- Rb₃Sb₂OCl₁₀ (#139): r²SCAN+rVV10 unsigned quadrupole coupling constant (QCC) of O 11.3 MHz, maximum oxygen nuclear quadrupole resonance (NQR) frequency 3.40 MHz
- Sr₂Ga₂Al (#12): r²SCAN electronic density of states at the Fermi level N(EF) 0.47 per eV per atom
- Ti₄MoCu (#123): r²SCAN magnon bandwidth W 125 meV
- P21/m MoTe2(001) on R-3 BaSnF6(11-20): r²SCAN+rVV10 minimum interfacial distance 3.04 Å, interface dipole (ID) -0.14 eV
- Sr₃P₆O₆N₈ (#147): r²SCAN ω_max 1273 cm^-1, highest zone-centre LO frequency 1273 cm^-1, average phonon frequency 534 cm^-1, TD derived from the average phonon frequency 1025 K, width of the widest forbidden frequency range between phonon bands 35 cm^-1, energy of zero-point lattice vibrations 99.3 meV atom⁻¹
- Hf₂CuGe₂ (#12): r²SCAN interband contribution to ε2 at 0.5 eV 38, interband contribution to ε2 at 0.75 eV 29, interband contribution to ε2 at 1 eV 26, interband contribution to ε2 at 1.25 eV 25, interband contribution to ε2 at 1.5 eV 24, interband contribution to ε2 at 2 eV 19
- ordered Sn₀.₂Ge₀.₁Si₀.₇ (#44): r²SCAN atomic volume 23.0 Å^3/atom
- P6₃mc CdSe(112̄0)/Pnma Ca₂Si(001) interface: r²SCAN+rVV10 interface separation energy 1.12 J/m², minimum interfacial distance 2.43 Å, interface dipole (ID) 1.52 eV
- Ca₂Pd₃AuIn₂ (#156): r²SCAN C11 132 GPa, C12 80.1 GPa, C13 51.6 GPa, C33 95.9 GPa, C44 29.1 GPa, C14 1.9 GPa
- MgTi₄Se₈ (#12): r²SCAN magnetic moment 0.15 μ_B/atom
- La₂NS (#166): r²SCAN C_abs/V of a small sphere in water (400–700 nm) 7.9 μm²/μm³, C_abs/V of a small sphere in water (700–1350 nm) 30 μm²/μm³
- SrCa₂P₂ (#164): diffusion Monte Carlo on cohesion (with LDA's fixed nodes) cohesive energy E_coh from diffusion quantum Monte Carlo 3.75 eV per atom
- Ag₄Bi₃InS₈ (#166): r²SCAN plasma frequency ωp 0.78 eV, √⟨v_F²⟩ 3.40 ×10⁵ m/s, figure of merit ρ0λ 318 ×10⁻¹⁶ Ω m², plasma frequency along the direction where it is lowest 0.71 eV, ωp,max 0.81 eV, electrical resistivity times electron mean free path (ρ·λ) for transport along the best axis 292 ×10⁻¹⁶ Ω m²
- EuGaSn (#194): r²SCAN mean force-constant self-term for Eu 72 N/m, mean force-constant self-term for Ga 93 N/m, mean force-constant self-term for Sn 99 N/m
- BaCaRu2Ge2 (P4mm): r²SCAN unsigned quadrupole coupling constant (QCC) of Ca 0.261 MHz, maximum calcium nuclear quadrupole resonance (NQR) frequency 0.056 MHz, ruthenium electric field gradient (Vzz) 7.38 ×10²¹ V/m², (Vxx − Vyy)/Vzz at the Ru site 0.09, unsigned quadrupole coupling constant (QCC) of Ru 82.1 MHz, maximum ruthenium nuclear quadrupole resonance (NQR) frequency 24.6 MHz
- MgHg₂Te₃(010) slab (#44), film thickness 6.9 Å: r²SCAN surface energy γ 0.17 J/m²
- ordered Hg₀.₅Cd₀.₅O (#166), p-type carriers: r²SCAN + spin-orbit coupling (remark: The undoped crystal's own electrons and holes change the coefficient by 10 μV/K or more up to 10¹⁹ per cm³ at 900 K, and the second set's often at heavier doping and lower temperature too. Those values hang on the gap, and on giving electrons and holes the same relaxation time. r2SCAN usually makes a gap too narrow. HSE06 gives these bands a gap of 1.96 eV) Seebeck coefficient at room temperature and a carrier concentration of 1e+18 cm⁻³ 732 μV K⁻¹, Seebeck coefficient at room temperature and a carrier concentration of 1e+19 cm⁻³ 534 μV K⁻¹, Seebeck coefficient at room temperature and a carrier concentration of 1e+20 cm⁻³ 338 μV K⁻¹, Seebeck coefficient at room temperature and a carrier concentration of 1e+21 cm⁻³ 153 μV K⁻¹
- ordered Pt₃Si₀.₇₅Ge₀.₂₅ (#111): r²SCAN atomic volume 14.9 Å^3/atom
- Hf₄ZrIn (#12): r²SCAN CIELAB lightness L* 79, CIELAB a* (+ red, − green) 0.00, CIELAB b* (+ yellow, − blue) 4, chroma C* 4
- LaMoN₃ (#15): r²SCAN r²SCAN bandgap excluding SOC 2.41 eV
- Na₂Ce₂US₆ (#12): r²SCAN+rVV10 effective DOS Nv (T = 300 K) 1.3e+21 per cm³, E(VB) − E(VB−1) in the spin channel of the valence-band maximum 0.00 eV, separation of the valence-band edges of the two spin channels 0.59 eV
- CeY₃Ru₃ (#160): r²SCAN shortest Ce–Ru distance 2.55 Å, shortest Y–Ru distance 2.85 Å
- Zr2RuCo3 (R-3m): GGA-PBEsol atomic volume 13.9 Å^3/atom
- LaIrSb (#157), neutral antimony-on-iridium antisite defect (next to 6 La and 3 Sb), periodic cell with 27 atoms: r²SCAN+rVV10 near-Fermi-level density of states (DOS, window half-width ≈ 0.4 eV) 0.441 states/eV per atom